compound; symmetry; case; theory; remark; heat of formation [eV atom⁻¹]; measured
Mg4Au3Ge; R-3m, rhombohedral; -; HSE06; doubtful: it includes the strain energy of another functional's geometry; -0.45; -
ordered Ta0.5Nb0.5N; P3m1, trigonal; -; WC; -; -1.53; -
AgPbSeI; R3m; -; PBEsol; -; -0.41; -
CaPd2In2; P4/nmm, tetragonal; -; r2SCAN; -; -0.65; -
CaCu2Co2AuGe2O12; Pnnn, orthorhombic; -; r2SCAN; -; -1.37; -
RbLiSeF6; P312, trigonal; -; r2SCAN; -; -2.36; -
LiMgMoF6; P-31c, trigonal; -; r2SCAN+U; -; -3.23; -
Ba3AlO4F; Pnma, orthorhombic; -; r2SCAN; -; -3.24; -
CsSmGeSe4; P2_12_12_1, orthorhombic; -; r2SCAN+rVV10; -; -1.37; -
Nb2Pd3Pt3; Pmmn; 2 + 2 superlattice; MACE-MPA-0 (machine-learned potential); -; -0.56; -
Co9AgCu2; P-1, triclinic; P-1 ordering, 50% unlike pairs; MACE-MPA-0 (machine-learned potential); -; 0.20; -
Hf4CuC2S; P-6m2; -; MACE-MPA-0 (machine-learned potential); -; -0.92; -
Mn2Ni3Ge; R-3m, rhombohedral; -; r2SCAN; -; -0.30; -
barium oxide; P6_3/mmc, hexagonal; input structure: wurtzite (B4); RPA@r2SCAN; -; -2.75; BaO (Fm-3m): formation enthalpy -554 kJ/mol, or -2.87 eV/atom (298 K)
CsYTe3O8; R-3, rhombohedral; -; PBE0; -; -1.70; -
Y2Pd2Pt4Si; C2/m, monoclinic; -; r2SCAN; -; -1.12; -